DFT results

RPBE gives the (111) surface of NbSi (Cmcm) a ΔE_ads of undissociated N₂ at the RPBE level of -0.28 eV.